DFT results

DFT-r2SCAN predicts that YCu2As2 (P-3m1) has a unit cell volume (Z = 1) of 93.03 Å³. optPBE-vdW gives rhombohedral palladium dioxide (R-3m) a conventional cell volume (hexagonal axes, 9 atoms) of 109.9 Å³. DFT-r2SCAN predicts that tetragonal Mg4RbSb3 (P4/mmm) has a unit cell volume of 250.8 Å³ and a number of atoms in the cell of 8. PET-OMat-S (machine-learned potential) predicts that cubic Cu4Ir3CoHf4Sc4 (P-43m) has a unit cell volume (Z = 1) of 270.8 Å³ and a volume per atom of 16.93 Å³. MS0 predicts that cubic PtSnGe (F-43m) has a volume of the unit cell (12 atoms) of 240.1 Å³. DFT-r2SCAN predicts that GaVO3 (R-3) has a unit cell volume (hexagonal axes, 30 atoms) of 296.7 Å³. optB86b-vdW gives Pt4Cu (I4/m) a volume of the unit cell (Z = 2) of 147.3 Å³. DFT-PBEsol gives tetragonal ordered RbTa0.25Nb0.75N2 (P-4) a conventional cell volume (16 atoms) of 307.9 Å³. r2SCAN+rVV10 predicts that hexagonal Be7P2Se4 (P6_3/mmc) has a unit cell volume (26 atoms) of 409.5 Å³ and a volume per atom of 15.75 Å³. HSEsol gives orthorhombic MgCs2Ge3Se8 (P2_12_12_1) a volume of the conventional unit cell (Z = 4) of 1762 Å³ and a volume per atom of 31.46 Å³. r2SCAN+rVV10 gives Sn2GeS3 (Pnma) a volume of the conventional unit cell (24 atoms) of 560.9 Å³. DFT-PBEsol predicts that Sc2SiTe (R-3m) has a cell volume (hexagonal axes) of 265.9 Å³ and a number of formula units Z of 3. DFT-r2SCAN predicts that hexagonal Sn4Co6La (P-6m2) has a cell volume V (11 atoms) of 194.1 Å³. PET-MAD-S 1.6 (machine-learned potential) gives CdZnS2 (R3m) a unit cell volume (hexagonal axes) of 268.3 Å³ and a number of formula units Z of 3. DFT-r2SCAN gives orthorhombic Al2RhLi (Cmme) a unit cell volume of 217.4 Å³ and a number of formula units Z of 4. DFT-PBE gives rhombohedral ordered PbS0.5Se0.5 (R-3m) a unit cell volume (hexagonal axes) of 342.6 Å³ and a number of atoms in the cell of 12. rev-vdW-DF2 gives KNaH2 (Fd-3m) a conventional cell volume of 1148 Å³ and a number of formula units Z of 16. MACE-MPA-0 (machine-learned potential) gives orthorhombic BeSiCO (Pmm2) a unit-cell volume of 37.11 Å³ and a number of formula units Z of 1. DFT-PBEsol gives face-centered cubic gold a cell volume V (4 atoms) of 67.88 Å³ and a volume per atom of 16.97 Å³. DFT-r2SCAN predicts that tetragonal MnCuKS2 (P4_2/mmc) has a cell volume of 203.7 Å³ and a number of formula units Z of 2. DFT-r2SCAN gives Na3InI2Cl4 (P-1) a unit-cell volume of 295.1 Å³ and a number of atoms in the cell of 10. PET-OMAD-S (machine-learned potential) gives monoclinic Si3C2 (Cm) a cell volume of 236.2 Å³, a number of formula units Z of 4 and a volume per atom of 11.81 Å³. rev-vdW-DF2 gives GaAsSiS (P3m1) a unit cell volume of 90.29 Å³, a number of atoms in the cell of 4 and a volume per atom of 22.57 Å³. DFT-PBEsol predicts that hexagonal InAgY (P-62m) has a cell volume (9 atoms) of 202.0 Å³. DFT-r2SCAN predicts that rhombohedral Pt2PdNi2 (R-3m) has a cell volume (hexagonal axes) of 206.4 Å³, a number of formula units Z of 3 and a volume per atom of 13.76 Å³. r2SCAN+rVV10 gives monoclinic NpCe2Cs2S6 (C2/m) a unit cell volume of 729.3 Å³ and a number of atoms in the cell of 22. DFT-r2SCAN predicts that SrRhF6 (R-3) has a unit cell volume (hexagonal axes) of 371.5 Å³ and a number of atoms in the cell of 24. DFT-r2SCAN predicts that tetragonal Pt2Pb2SSe3 (P4mm) has a unit cell volume of 182.3 Å³ and a number of formula units Z of 1. DFT-PBEsol predicts that orthorhombic Ga3Sc5N8 (C222) has a cell volume V of 339.9 Å³, a number of formula units Z of 2 and a volume per atom of 10.62 Å³. DFT-r2SCAN predicts that tetragonal Ni5Mn2Ge (P4/mmm) has a conventional cell volume (8 atoms) of 91.60 Å³. r2SCAN+rVV10 gives Rb2KBiBr6 (P21/c) a unit-cell volume of 743.2 Å³ and a number of atoms in the cell of 20. DFT-HSE06 gives tetragonal SnIn4ZnRu2 (P4_2/m) a volume of the conventional unit cell of 344.6 Å³ and a number of atoms in the cell of 16.